First-principles data

a TlPd6Mn(001) slab (space group I4mm, #107) was studied in r2SCAN, where its specific surface energy equals 1.2 J/m2.